DFT results

Q: What does r2SCAN+rVV10 give for Cs<sub>4</sub>LaAc<sub>3</sub>S<sub>8</sub> in #166?
A: The mean electron mass is 0.58 m_e.

Task: estimate the r2SCAN result for Pd<sub>2</sub>P<sub>4</sub>S<sub>11</sub>O in #3.
Answer: mean electron mass 1.10 m_e

Task: estimate the LDA result for Mg3CdO4 in C2/m.
Answer: mean electron mass 0.29 m_e

Task: estimate the GLLB-SC result for C<sub>6</sub>H<sub>4</sub>ClNO<sub>2</sub> in #1 (under 2 GPa pressure).
Answer: mean electron mass 3.34 m_e

Q: What does PBEsol give for Cs<sub>3</sub>TlF<sub>4</sub> in #160?
A: The mean electron mass is 0.61 m_e.

Task: estimate the r2SCAN result for CsRbK<sub>2</sub>Sb<sub>2</sub>O<sub>5</sub> in #8.
Answer: mean electron mass 1.50 m_e

Task: estimate the LDA result for Sn<sub>4</sub>ZrS<sub>4</sub>Se<sub>6</sub> in #156.
Answer: mean electron mass 0.42 m_e

Task: estimate the r2SCAN+rVV10 result for C12H10Br2Se2 in P21.
Answer: mean electron mass 1.50 m_e

Task: estimate the r2SCAN result for LaTiO2N in I212121.
Answer: mean electron mass 0.91 m_e

Q: What does r2SCAN give for ZnBeSe<sub>2</sub> in #26?
A: The mean electron mass is 0.26 m_e.

Task: estimate the r2SCAN result for Gd2GeO5 in C2/c.
Answer: mean electron mass 0.58 m_e

Q: What does r2SCAN give for Cs<sub>3</sub>Au<sub>2</sub>Cl<sub>3</sub>IBr in #119?
A: The mean electron mass is 0.24 m_e.

Q: What does PBEsol give for MgAsPN<sub>4</sub> in #9?
A: The mean electron mass is 0.44 m_e.

Task: estimate the r2SCAN result for ScInSeS in #160.
Answer: mean electron mass 0.54 m_e

Q: What does HISS give for ordered Hg<sub>0.4</sub>Zn<sub>0.6</sub>S<sub>0.2</sub>Te<sub>0.8</sub> in #160?
A: The mean electron mass is 0.10 m_e.

Task: estimate the PBEsol result for NaTaF<sub>6</sub> in #225 (remark: doubtful).
Answer: mean electron mass 7.41 m_e

Q: What does r2SCAN+rVV10 give for Na<sub>3</sub>AcSb<sub>2</sub>Se<sub>6</sub> in #12?
A: The mean electron mass is 0.72 m_e.

Task: estimate the r2SCAN+U+rVV10 result for K2VBr4Cl2 in C2/m.
Answer: mean electron mass 2.90 m_e

Q: What does r2SCAN+rVV10 give for Na2CaOsCl8 in P2/m?
A: The mean electron mass is 45.00 m_e.

Task: estimate the PBEsol result for Ba<sub>2</sub>YInAg<sub>2</sub>S<sub>2</sub>Se<sub>4</sub> in #12 (+1.5% [100] uniaxial strain, lateral dimensions fixed).
Answer: mean electron mass 0.18 m_e

Task: estimate the r2SCAN+rVV10 result for KInNbCl<sub>6</sub> in #163.
Answer: mean electron mass 5.90 m_e

Q: What does PBEsol give for Na<sub>4</sub>Br<sub>2</sub>IClF<sub>4</sub> in #38?
A: The mean electron mass is 1.59 m_e.

Task: estimate the r2SCAN+rVV10 result for C7H9CuMo3N5O10 in P21/m.
Answer: mean electron mass 13.00 m_e

Task: estimate the r2SCAN result for LiCmTi<sub>2</sub>O<sub>6</sub> in #26.
Answer: mean electron mass 3.80 m_e

Q: What does r2SCAN+rVV10 give for GaSiTe in #166?
A: The mean electron mass is 0.27 m_e.

Q: What does HSE06 with spin-orbit coupling where it matters, over all directions give for Ga<sub>2</sub>Sn<sub>2</sub>S<sub>5</sub> in #33?
A: The mean electron mass is 0.53 m_e.

Q: What does r2SCAN give for Cu3CdTi4O12 in Im-3?
A: The mean electron mass is 2.00 m_e.

Q: What does r2SCAN+U give for FrK<sub>2</sub>VO<sub>4</sub> in #121?
A: The mean electron mass is 1.90 m_e.

Task: estimate the r2SCAN+rVV10 result for ordered Ba<sub>0.5</sub>Sr<sub>0.5</sub>AgAs in #164.
Answer: mean electron mass 0.08 m_e

Task: estimate the r2SCAN result for akdalaite (Al<sub>5</sub>O<sub>7</sub>(OH)).
Answer: mean electron mass 0.41 m_e

Q: What does HSE06 give for AgGa<sub>4</sub>AlSe<sub>8</sub> in #111?
A: The mean electron mass is 0.18 m_e.

Task: estimate the r2SCAN+rVV10 result for Cs<sub>3</sub>Ca<sub>2</sub>I<sub>7</sub> in #139.
Answer: mean electron mass 0.62 m_e